threefold vacancy beside Sn and Sr in HfO2 at Δμ(O) = −3 eV was studied in our DFT code (r2SCAN, Freysoldt), where its vertical trap depth of the first electron equals 3.15 eV and its binding energy E_bind equals 2.80 eV. Within PBE, ZrRuGa in P6̄2m is found to have a mean atomic volume of 17.1 Å³/atom. Tl₄(IO₃)I₃ in Cm was studied in r2SCAN+rVV10, where its volumetric mass density equals 6.97 g/cm³, its energy relative to competing phases equals 53 meV per atom and its crystal binding energy relative to isolated atoms equals 2.78 eV/atom. Mn₄PbSb₃ in P6̄m2 was studied in r²SCAN, where its volumetric mass density equals 7.46 g/cm³, its energy relative to competing phases equals 39 meV per atom, its crystal binding energy relative to isolated atoms equals 3.06 eV/atom and its N(E_F) equals 0.37 per eV per atom. Within rVV10, a sheet of tin monoxide in Pnma (N = 2 layers) is found to have a cleavage energy E_cl of 0.40 J m⁻². LuHf₂O₄(AsO₄) in I4̄2m was studied in r²SCAN, where its volumetric mass density equals 8.98 g/cm³ and its crystal binding energy relative to isolated atoms equals 6.70 eV/atom. RhAl3 in P-6m2 was studied in vdW-DF2, where its lowest Γ-point phonon frequency excluding acoustic modes (imaginary reported as negative) equals 83.99 cm^-1. rock-salt zirconium carbide was studied in r²SCAN, where its volumetric mass density equals 6.56 g/cm³, its energy relative to competing phases equals -65 meV per atom, its crystal binding energy relative to isolated atoms equals 7.65 eV/atom and its N(E_F) equals 0.13 per eV per atom. Experiment gives it a density of 6.56 g/cm³ (cubic, theoretical density) and a cohesive energy of 7.875 eV per atom (NaCl type). Within GW (G₀W₀@PBE), B₂NP in P3m1 (uniaxial strain ε = +1.6% along [11̄00]) is found to have a calculated minimum direct band gap of 1.699 eV. corundum-type In2O3 in R-3c was studied in PBE (remark: doubtful), where its static dielectric constant equals 13.8. Within HSE06, HgZn₂S₂Te in P3m1 is found to have a calculated electronic band gap of 0.79 eV. Within PBEsol, Cu3Au-type LiAu₃ is found to have a c44 of 47.76 GPa, a VRH Poisson's ratio of 0.374, a polycrystalline longitudinal sound velocity of 3.372 km/s, an isotropic aggregate V_S of 1.514 km/s and an elastic Debye temperature θ_D of 202.6 K. the Cd–O center in GaN was studied in VASP (PBE+U), where its trap level above the valence band edge equals 0.2062 eV, its log₁₀ of the hole capture coefficient C_p equals -6.48 cm³/s, its temperature position of the DLTS peak equals 99.8 K and its E_em equals 2.83 eV. fcc copper ((001) in-plane biaxial strain of -2.25%) was studied in PBE (remark: doubtful), where its E_strain equals 6.345 meV per atom. KTh2Nb3O12 in Cmc21 (window: 120 400) was studied in r²SCAN, where its scattering efficiency S of the strongest band at Raman shifts from 120 to 400 cm⁻¹ equals 110.7 10⁻⁹ per cm and steradian, its differential Raman cross-section per unit volume summed over all non-LO lines between 120 and 400 cm⁻¹ equals 1656.2 10⁻⁹ per cm and steradian, its area of the dominant Raman band in the 120–400 cm⁻¹ window normalised to the whole-spectrum area equals 4 % and its frequency of the highest optical mode at q = 0 neglecting LO–TO splitting equals 872 cm^-1. Within PBE, lithium antimonide in Fm3̄m (uniaxial strain ε = -0.8% along [110]) is found to have an E_strain of 0.213 meV per atom and an axial stress under uniaxial loading (tensile positive) of -0.474 GPa.